First-principles data

* Y₂BaSi₂O₇F₂ (P-1, #2), evaluated at temperature T = 300 K: DFT (r2SCAN) a-axis lattice thermal conductivity 2.9 W/(m K), phonon thermal conductivity along b 3.4 W/(m K), lattice thermal conductivity along the c axis 3.1 W/(m K)
* WBaTeO₅F₂ (P2₁/c, #14), evaluated at temperature T = 300 K: DFT (r2SCAN) a-axis lattice thermal conductivity 0.72 W/(m K), phonon thermal conductivity along b 1.0 W/(m K), lattice thermal conductivity along the c axis 1.5 W/(m K)
* Al₃O₄F (Cc, #9), evaluated at temperature T = 600 K: DFT (r2SCAN) a-axis lattice thermal conductivity 5.6 W/(m K), phonon thermal conductivity along b 6.5 W/(m K), lattice thermal conductivity along the c axis 6.7 W/(m K)
* PtFeNa₄O₆ (C2, #5), evaluated at temperature T = 300 K: r2SCAN+U a-axis lattice thermal conductivity 6.2 W/(m K), phonon thermal conductivity along b 5.3 W/(m K), lattice thermal conductivity along the c axis 4.3 W/(m K)
* NbTaCu₆Te₈ (P-4m2, #115), evaluated at temperature T = 600 K: r2SCAN+rVV10 a-axis lattice thermal conductivity 2.3 W/(m K), phonon thermal conductivity along b 2.3 W/(m K), lattice thermal conductivity along the c axis 2.4 W/(m K)
* LaYbO3 (Pnma), at 300 K: DFT (r2SCAN) lattice component of thermal conductivity (κl) 2.8 W/(m K), lattice contribution to thermal conductivity in the isotopically pure limit 2.9 W/(m K), lattice thermal conductivity of a polycrystal with 100 nm grains 2.0 W/(m K), lattice thermal diffusivity αL 1.2 mm²/s, CV/V 2.39 MJ/(m³ K), mode-heat-capacity-weighted average anharmonic linewidth as a percentage of frequency 4.0
* Ca2Sc2Si2O (I4/mmm), at 600 K: DFT (r2SCAN) (remark: metallic, and in good metals electrons carry most of the heat; the lattice part leaves out scattering by electrons, so may be too high) a-axis lattice thermal conductivity 4.9 W/(m K), phonon thermal conductivity along b 4.9 W/(m K), lattice thermal conductivity along the c axis 2.0 W/(m K)
* Nb₂Ca₂O₇ (P-1, #2), evaluated at temperature T = 600 K: DFT (r2SCAN) lattice component of thermal conductivity (κl) 1.7 W/(m K), lattice contribution to thermal conductivity in the isotopically pure limit 1.7 W/(m K), lattice thermal conductivity of a polycrystal with 100 nm grains 1.5 W/(m K), lattice thermal diffusivity αL 0.65 mm²/s, CV/V 2.58 MJ/(m³ K), mode-heat-capacity-weighted average anharmonic linewidth as a percentage of frequency 6.7
* cubic BaSnO3 (Pm-3m), at 300 K: DFT (r2SCAN) lattice component of thermal conductivity (κl) 8.5 W/(m K), lattice contribution to thermal conductivity in the isotopically pure limit 8.6 W/(m K), lattice thermal conductivity of a polycrystal with 100 nm grains 6.2 W/(m K), lattice thermal diffusivity αL 3.5 mm²/s, CV/V 2.43 MJ/(m³ K), mode-heat-capacity-weighted average anharmonic linewidth as a percentage of frequency 2.3; vs experimental value: thermal conductivity = 9.7 W/(m K) (ceramic, 298 K, 95% dense, laser flash)
* Al₂Ba₃P₄ (C2/c, #15), evaluated at temperature T = 600 K: r2SCAN+rVV10 a-axis lattice thermal conductivity 1.1 W/(m K), phonon thermal conductivity along b 1.1 W/(m K), lattice thermal conductivity along the c axis 1.0 W/(m K)
* MoAl4 (Cm), at 300 K: DFT (r2SCAN) (remark: metallic, and in good metals electrons carry most of the heat; the lattice part leaves out scattering by electrons, so may be too high) a-axis lattice thermal conductivity 5.4 W/(m K), phonon thermal conductivity along b 2.8 W/(m K), lattice thermal conductivity along the c axis 4.6 W/(m K)
* AlNaP₂S₆ (Fdd2, #43), evaluated at temperature T = 600 K: DFT (r2SCAN) a-axis lattice thermal conductivity 0.69 W/(m K), phonon thermal conductivity along b 1.1 W/(m K), lattice thermal conductivity along the c axis 1.4 W/(m K)